When Cr4AsP3 [No. 25] is calculated with r²SCAN, the 3p orbital population per P atom (occupied states) is 3.8 and the DOS-weighted average of E − E_F over occupied P 3p states is -3.82 eV.
We ran r²SCAN on CmIO5 [No. 15] and found that its Cm 6d PDOS per atom integrated over occupied states is 1.1, its mean energy of filled Cm 6d states referenced to the top of the valence band is -3.53 eV, its Cm 5f PDOS per atom integrated over occupied states is 7.1, its mean energy of filled Cm 5f states referenced to the top of the valence band is -0.73 eV, its 5p orbital population per I atom (occupied states) is 1.4 and its band center ε_5p − E_VBM of occupied I states is -6.81 eV.
We ran r²SCAN on the Ti-Cr-In compound Ti4Cr2In5 [No. 10] and found that its 3d orbital population per Ti atom (occupied states) is 2.9, its DOS-weighted average of E − E_F over occupied Ti 3d states is -1.48 eV, its 3d orbital population per Cr atom (occupied states) is 5.0, its DOS-weighted average of E − E_F over occupied Cr 3d states is -1.96 eV, its 5s orbital population per In atom (occupied states) is 1.1 and its DOS-weighted average of E − E_F over occupied In 5s states is -5.90 eV.
We ran r²SCAN on the La-Ru-In compound La3Ru2In2 [No. 62] and found that its 5s orbital population per In atom (occupied states) is 1.1, its DOS-weighted average of E − E_F over occupied In 5s states is -5.62 eV, its 5p orbital population per In atom (occupied states) is 2.0 and its DOS-weighted average of E − E_F over occupied In 5p states is -1.86 eV.
We ran r²SCAN on the calcium cobalt nickel arsenide CaCoNiAs2 [No. 119] and found that its 3d orbital population per Co atom (occupied states) is 7.9, its DOS-weighted average of E − E_F over occupied Co 3d states is -2.33 eV, its 3d orbital population per Ni atom (occupied states) is 8.9, its DOS-weighted average of E − E_F over occupied Ni 3d states is -2.38 eV, its 4s orbital population per As atom (occupied states) is 1.7 and its DOS-weighted average of E − E_F over occupied As 4s states is -12.22 eV.
We ran r²SCAN on Mg3AlSb3 [Pnma] and found that its 3p orbital population per Al atom (occupied states) is 2.1, its 5s orbital population per Sb atom (occupied states) is 1.7, its band center ε_5s − E_VBM of occupied Sb states is -9.38 eV, its 5p orbital population per Sb atom (occupied states) is 4.5 and its band center ε_5p − E_VBM of occupied Sb states is -2.63 eV.
When Sb2S3 (diantimony trisulfide) [No. 12] is calculated with r2SCAN+rVV10, the 5s orbital population per Sb atom (occupied states) is 1.9, the band center ε_5s − E_VBM of occupied Sb states is -8.20 eV, the 5p orbital population per Sb atom (occupied states) is 2.4, the 3p orbital population per S atom (occupied states) is 4.6 and the band center ε_3p − E_VBM of occupied S states is -2.66 eV.
We ran r²SCAN on the Ag-Ga compound AgGa2 [No. 140] and found that its 4d orbital population per Ag atom (occupied states) is 9.7, its DOS-weighted average of E − E_F over occupied Ag 4d states is -5.74 eV, its 4s orbital population per Ga atom (occupied states) is 1.3, its DOS-weighted average of E − E_F over occupied Ga 4s states is -5.70 eV, its 4p orbital population per Ga atom (occupied states) is 2.0 and its DOS-weighted average of E − E_F over occupied Ga 4p states is -3.72 eV.
When the Mg-Ni-Zn compound Mg5NiZn4 [No. 123] is calculated with r²SCAN, the 3d orbital population per Ni atom (occupied states) is 9.1, the DOS-weighted average of E − E_F over occupied Ni 3d states is -1.57 eV, the 3d orbital population per Zn atom (occupied states) is 10 and the DOS-weighted average of E − E_F over occupied Zn 3d states is -7.72 eV.
We ran r2SCAN+rVV10 on In3SnBr5 [P212121] and found that its 5s orbital population per In atom (occupied states) is 1.9, its band center ε_5s − E_VBM of occupied In states is -2.67 eV, its 5p orbital population per In atom (occupied states) is 0.9, its 5s orbital population per Sn atom (occupied states) is 1.9, its band center ε_5s − E_VBM of occupied Sn states is -5.55 eV and its 5p orbital population per Sn atom (occupied states) is 1.5.
We ran r2SCAN+rVV10 on In2Te3 (indium sesquitelluride) [No. 164] and found that its 5s orbital population per In atom (occupied states) is 1.2, its DOS-weighted average of E − E_F over occupied In 5s states is -5.55 eV, its 5p orbital population per In atom (occupied states) is 1.8, its 5s orbital population per Te atom (occupied states) is 1.7, its DOS-weighted average of E − E_F over occupied Te 5s states is -10.64 eV and its 5p orbital population per Te atom (occupied states) is 4.3.
We ran r²SCAN on Th2OsInPb [P21/m] and found that its 5s orbital population per In atom (occupied states) is 1.1, its DOS-weighted average of E − E_F over occupied In 5s states is -5.58 eV, its 5p orbital population per In atom (occupied states) is 1.9, its DOS-weighted average of E − E_F over occupied In 5p states is -2.97 eV, its 6s orbital population per Pb atom (occupied states) is 1.6 and its DOS-weighted average of E − E_F over occupied Pb 6s states is -8.43 eV.
We ran r²SCAN on the manganese nickel copper antimonide Mn2NiCuSb2 [No. 160] and found that its 3d orbital population per Mn atom (occupied states) is 5.5, its DOS-weighted average of E − E_F over occupied Mn 3d states is -3.57 eV, its 3d orbital population per Ni atom (occupied states) is 9.0, its DOS-weighted average of E − E_F over occupied Ni 3d states is -2.37 eV, its 3d orbital population per Cu atom (occupied states) is 9.7 and its DOS-weighted average of E − E_F over occupied Cu 3d states is -4.12 eV.
We ran r²SCAN on Ba6Ag3O [Cmc21] and found that its 5p orbital population per Ba atom (occupied states) is 5.9, its DOS-weighted average of E − E_F over occupied Ba 5p states is -14.49 eV, its 4d orbital population per Ag atom (occupied states) is 9.9, its DOS-weighted average of E − E_F over occupied Ag 4d states is -5.00 eV, its 2p orbital population per O atom (occupied states) is 5.3 and its DOS-weighted average of E − E_F over occupied O 2p states is -3.94 eV.
We ran r²SCAN on Hf2TiNi2Pd2As4 [Pm] and found that its 4d orbital population per Pd atom (occupied states) is 9.2, its DOS-weighted average of E − E_F over occupied Pd 4d states is -3.82 eV, its 4s orbital population per As atom (occupied states) is 1.6, its DOS-weighted average of E − E_F over occupied As 4s states is -12.21 eV, its 4p orbital population per As atom (occupied states) is 3.8 and its DOS-weighted average of E − E_F over occupied As 4p states is -4.38 eV.
When C11H10N4O [No. 41] is calculated with r2SCAN+rVV10, the 2p orbital population per N atom (occupied states) is 3.6 and the band center ε_2p − E_VBM of occupied N states is -4.71 eV.
When C17H11MnN5S2 [No. 15] is calculated with r2SCAN+rVV10, the 3d orbital population per Mn atom (occupied states) is 5.2, the band center ε_3d − E_VBM of occupied Mn states is -2.10 eV, the 2p orbital population per C atom (occupied states) is 2.5, the band center ε_2p − E_VBM of occupied C states is -5.80 eV, the 2p orbital population per N atom (occupied states) is 3.6 and the band center ε_2p − E_VBM of occupied N states is -4.97 eV.
When the rubidium silver strontium iodide Rb2Ag2SrI6 [No. 12] is calculated with r2SCAN+rVV10, the 4p orbital population per Rb atom (occupied states) is 6.0, the band center ε_4p − E_VBM of occupied Rb states is -10.33 eV, the 4d orbital population per Ag atom (occupied states) is 9.9, the band center ε_4d − E_VBM of occupied Ag states is -2.93 eV, the 5p orbital population per I atom (occupied states) is 5.6 and the band center ε_5p − E_VBM of occupied I states is -1.51 eV.
We ran r²SCAN on the lanthanum yttrium scandium sulfide LaY2ScS4 [No. 10] and found that its 3p orbital population per S atom (occupied states) is 4.6 and its DOS-weighted average of E − E_F over occupied S 3p states is -5.29 eV.
When the Ni-Pt-In compound Ni2Pt9In [No. 123] is calculated with r²SCAN, the 5p orbital population per In atom (occupied states) is 2.1 and the DOS-weighted average of E − E_F over occupied In 5p states is -4.88 eV.
When GaPb4Sb3O13 [No. 160] is calculated with r²SCAN, the 2p orbital population per O atom (occupied states) is 5.0 and the band center ε_2p − E_VBM of occupied O states is -2.72 eV.
When Nb4PTe4 [Pbam] is calculated with r2SCAN+rVV10, the 4d orbital population per Nb atom (occupied states) is 4.3, the DOS-weighted average of E − E_F over occupied Nb 4d states is -2.99 eV, the 3p orbital population per P atom (occupied states) is 3.2, the DOS-weighted average of E − E_F over occupied P 3p states is -6.21 eV, the 5s orbital population per Te atom (occupied states) is 1.8 and the DOS-weighted average of E − E_F over occupied Te 5s states is -11.53 eV.
We ran r²SCAN on the Sr-Ru-Ga compound Sr2Ru2Ga3 [No. 12] and found that its 4d orbital population per Ru atom (occupied states) is 7.7, its DOS-weighted average of E − E_F over occupied Ru 4d states is -1.73 eV, its 4s orbital population per Ga atom (occupied states) is 1.2, its DOS-weighted average of E − E_F over occupied Ga 4s states is -6.51 eV, its 4p orbital population per Ga atom (occupied states) is 2.3 and its DOS-weighted average of E − E_F over occupied Ga 4p states is -2.69 eV.
We ran r²SCAN on eta-Sn4Au [No. 68] and found that its 5d orbital population per Au atom (occupied states) is 9.5, its DOS-weighted average of E − E_F over occupied Au 5d states is -5.47 eV, its 5s orbital population per Sn atom (occupied states) is 1.6, its DOS-weighted average of E − E_F over occupied Sn 5s states is -6.91 eV, its 5p orbital population per Sn atom (occupied states) is 2.4 and its DOS-weighted average of E − E_F over occupied Sn 5p states is -3.42 eV.